Within r²SCAN+D3, alpha-ThSi2-type lanthanum disilicide is found to have a cell volume (12 atoms) of 257.5 Å³. C15 KBi2 was studied in r²SCAN+rVV10, where its cell volume V (24 atoms) equals 846.0 Å³. AuGaTe2 (R-3m) was studied in SCAN, where its cell volume V (hexagonal axes, Z = 3) equals 283.1 Å³. VPtS2Se2 (P-3m1) was studied in PBE+D3(BJ), where its cell volume V (12 atoms) equals 224.3 Å³ and its volume per atom equals 18.69 Å³. CaHgZn (P63/mmc) was studied in r2SCAN, where its unit cell volume (Z = 2) equals 138.4 Å³ and its volume per atom equals 23.07 Å³. EuRe4B4 (No. 86) was studied in PBE+U, where its volume of the unit cell (18 atoms) equals 237.6 Å³ and its volume per atom equals 13.20 Å³. PrBiTe2Cl2 (No. 99) was studied in PBE+D3(BJ), where its conventional cell volume equals 164.0 Å³ and its number of atoms in the cell equals 6. Within PBE, zirconyl fluoride (No. 74) is found to have a cell volume (16 atoms) of 215.8 Å³ and a volume per atom of 13.49 Å³. CsBaCO3F (No. 187) was studied in SCAN+rVV10, where its unit-cell volume (Z = 1) equals 135.6 Å³. HfTeH2 (No. 107) was studied in PET-OMat-S (machine-learned potential), where its conventional cell volume (8 atoms) equals 119.7 Å³ and its volume per atom equals 14.97 Å³. Within PET-OMAD-S+D3(BJ) (machine-learned potential), 2H-gallium antimonide is found to have a conventional cell volume of 109.8 Å³, a number of atoms in the cell of 4 and a volume per atom of 27.46 Å³. Hf3Zr2N5 (No. 166) was studied in r2SCAN, where its volume of the conventional unit cell (hexagonal axes) equals 352.0 Å³ and its number of formula units Z equals 3. Within PBEsol, NbSiSb (No. 129) is found to have a cell volume V (6 atoms) of 107.3 Å³. Within r²SCAN+D3(BJ), ruthenium diselenide (No. 136) is found to have a unit cell volume (6 atoms) of 120.2 Å³ and a volume per atom of 20.04 Å³. Within HSE06, luberoite (Pt5Se4) is found to have a volume of the unit cell of 333.0 Å³ and a number of formula units Z of 2. Within PBE+D3(BJ), W2MoVS8 (No. 25) is found to have a unit cell volume of 204.9 Å³ and a number of atoms in the cell of 12. Within r²SCAN+rVV10, TlBi6FeGe4Te18 (No. 164) is found to have a conventional cell volume of 1062 Å³ and a number of formula units Z of 1. ZnGa6SiN8 (No. 6) was studied in LDA, where its unit-cell volume equals 178.5 Å³ and its number of formula units Z equals 1. Within r²SCAN+rVV10, SnPtS2Te2 (No. 156) (remark: doubtful: it relaxed to a cell whose proportions differ from the given one's by over 8%) is found to have a unit cell volume (Z = 1) of 152.3 Å³. hexagonal vanadium diboride was studied in r2SCAN, where its volume of the unit cell equals 23.25 Å³, its number of atoms in the cell equals 3 and its volume per atom equals 7.750 Å³. VCrRu2N4 (No. 156) was studied in PBEsol, where its unit-cell volume (8 atoms) equals 70.95 Å³ and its volume per atom equals 8.869 Å³. cubic CaTiO3 (Pm-3m) was studied in r²SCAN+rVV10, where its conventional cell volume (5 atoms) equals 56.80 Å³. LiCuF2 (No. 123) was studied in SevenNet-l3i5 (machine-learned potential) (remark: doubtful: it relaxed to a cell whose proportions differ from the given one's by over 8%), where its volume of the conventional unit cell equals 43.04 Å³, its number of formula units Z equals 1 and its volume per atom equals 10.76 Å³. RuPt (R-3m) was studied in r2SCAN, where its unit cell volume (hexagonal axes) equals 173.3 Å³, its number of formula units Z equals 6 and its volume per atom equals 14.44 Å³.